Calculated properties

We ran DFT-r2SCAN on monoclinic Ca2Ir2ZnAl3 (Cm, monoclinic) and found that its energy above hull (E_hull) is 57 meV atom⁻¹, its crystal binding energy relative to isolated atoms is 4.50 eV per atom, its DOS(EF) is 0.47 per eV per atom, its Sommerfeld constant without mass enhancement is 8.96 mJ/(mol K²), its density ρ is 6.37 g/cm3 and its formation energy E_f calculated with spin–orbit coupling (SOC) is -0.658 eV per atom.
We ran DFT-r2SCAN on monoclinic Sr3Ag8In3 (C2/m, monoclinic) and found that its energy above hull (E_hull) is 30 meV atom⁻¹, its crystal binding energy relative to isolated atoms is 2.82 eV per atom, its DOS(EF) is 0.42 per eV per atom, its Sommerfeld constant without mass enhancement is 13.9 mJ/(mol K²) and its density ρ is 7.34 g/cm3.
When tetragonal KAuSn3 (I4mm, tetragonal) is calculated with DFT-r2SCAN, the energy above hull (E_hull) is 0.0 meV atom⁻¹, the crystal binding energy relative to isolated atoms is 3.08 eV per atom, the DOS(EF) is 0.40 per eV per atom, the Sommerfeld constant without mass enhancement is 4.70 mJ/(mol K²), the density ρ is 6.94 g/cm3 and the formation energy E_f calculated with spin–orbit coupling (SOC) is -0.273 eV per atom.
When monoclinic Hf2TiCo2Pd2As4 (Pm, monoclinic) is calculated with DFT-r2SCAN, the energy above hull (E_hull) is 64 meV atom⁻¹, the crystal binding energy relative to isolated atoms is 4.96 eV per atom, the DOS(EF) is 0.51 per eV per atom, the Sommerfeld constant without mass enhancement is 13.3 mJ/(mol K²), the density ρ is 9.59 g/cm3 and the formation energy E_f calculated with spin–orbit coupling (SOC) is -0.727 eV per atom.
When orthorhombic Y2AgSi3 (Fmmm, orthorhombic) is calculated with DFT-r2SCAN, the energy above hull (E_hull) is 0.0 meV atom⁻¹, the crystal binding energy relative to isolated atoms is 4.86 eV per atom, the DOS(EF) is 0.25 per eV per atom, the Sommerfeld constant without mass enhancement is 3.54 mJ/(mol K²) and the density ρ is 5.16 g/cm3.
We ran DFT-r2SCAN on AgMnOS (P4/nmm) and found that its energy above hull (E_hull) is 88 meV atom⁻¹, its crystal binding energy relative to isolated atoms is 3.99 eV per atom, its DOS(EF) is 0.27 per eV per atom, its Sommerfeld constant without mass enhancement is 2.52 mJ/(mol K²) and its density ρ is 5.40 g/cm3.
We ran r2SCAN+rVV10 on orthorhombic Y4BBr6 (Pbam, orthorhombic) and found that its energy above hull (E_hull) is 6 meV atom⁻¹, its crystal binding energy relative to isolated atoms is 4.71 eV per atom, its DOS(EF) is 0.29 per eV per atom, its Sommerfeld constant without mass enhancement is 7.4 mJ/(mol K²) and its density ρ is 4.11 g/cm3.
We ran DFT-r2SCAN on orthorhombic ScPd2Si (Cmcm, orthorhombic) and found that its energy above hull (E_hull) is 12 meV atom⁻¹, its crystal binding energy relative to isolated atoms is 5.17 eV per atom, its DOS(EF) is 0.39 per eV per atom, its Sommerfeld constant without mass enhancement is 3.64 mJ/(mol K²) and its density ρ is 7.47 g/cm3.
When Sc4AuCSb (Cmcm) is calculated with DFT-r2SCAN, the energy above hull (E_hull) is 35 meV atom⁻¹, the crystal binding energy relative to isolated atoms is 5.10 eV per atom, the DOS(EF) is 0.47 per eV per atom, the Sommerfeld constant without mass enhancement is 7.77 mJ/(mol K²), the density ρ is 6.02 g/cm3 and the formation energy E_f calculated with spin–orbit coupling (SOC) is -0.870 eV per atom.
When cubic ScIrZnGa (F-43m, cubic) is calculated with DFT-r2SCAN, the energy above hull (E_hull) is 92 meV atom⁻¹, the crystal binding energy relative to isolated atoms is 4.53 eV per atom, the DOS(EF) is 0.30 per eV per atom, the Sommerfeld constant without mass enhancement is 2.80 mJ/(mol K²), the density ρ is 10.26 g/cm3 and the formation energy E_f calculated with spin–orbit coupling (SOC) is -0.660 eV per atom.
We ran DFT-r2SCAN on rhombohedral Ta2Mo3 (R-3m, rhombohedral) and found that its energy above hull (E_hull) is 14 meV atom⁻¹, its crystal binding energy relative to isolated atoms is 6.75 eV per atom, its DOS(EF) is 0.42 per eV per atom, its Sommerfeld constant without mass enhancement is 4.95 mJ/(mol K²), its density ρ is 13.1 g/cm3 and its formation energy E_f calculated with spin–orbit coupling (SOC) is -0.191 eV per atom.
We ran DFT-r2SCAN on orthorhombic Ba2SrGa2 (Immm, orthorhombic) and found that its energy above hull (E_hull) is 57 meV atom⁻¹, its crystal binding energy relative to isolated atoms is 2.66 eV per atom, its DOS(EF) is 0.55 per eV per atom, its Sommerfeld constant without mass enhancement is 6.50 mJ/(mol K²) and its density ρ is 4.61 g/cm3.
When monoclinic TiTa2Te4 (C2/m, monoclinic) is calculated with DFT-r2SCAN, the energy above hull (E_hull) is 42 meV atom⁻¹, the crystal binding energy relative to isolated atoms is 4.76 eV per atom, the DOS(EF) is 0.37 per eV per atom, the Sommerfeld constant without mass enhancement is 6.09 mJ/(mol K²), the density ρ is 8.93 g/cm3 and the formation energy E_f calculated with spin–orbit coupling (SOC) is -0.516 eV per atom.
When monoclinic Rh3Bi2Te2 (P21/c, monoclinic) is calculated with DFT-r2SCAN, the energy above hull (E_hull) is 64 meV atom⁻¹, the crystal binding energy relative to isolated atoms is 3.93 eV per atom, the DOS(EF) is 0.76 per eV per atom, the Sommerfeld constant without mass enhancement is 12.53 mJ/(mol K²), the density ρ is 10.23 g/cm3 and the formation energy E_f calculated with spin–orbit coupling (SOC) is -0.264 eV per atom.
We ran DFT-r2SCAN on tetragonal BaPd4Si2 (P42/mnm, tetragonal) and found that its energy above hull (E_hull) is 131 meV atom⁻¹, its crystal binding energy relative to isolated atoms is 4.57 eV per atom, its DOS(EF) is 0.64 per eV per atom, its Sommerfeld constant without mass enhancement is 10.57 mJ/(mol K²) and its density ρ is 8.23 g/cm3.
We ran DFT-r2SCAN on orthorhombic Ag3Ga2Al (Pmmn, orthorhombic) and found that its energy above hull (E_hull) is 48 meV atom⁻¹, its crystal binding energy relative to isolated atoms is 2.97 eV per atom, its DOS(EF) is 0.25 per eV per atom, its Sommerfeld constant without mass enhancement is 3.54 mJ/(mol K²) and its density ρ is 8.11 g/cm3.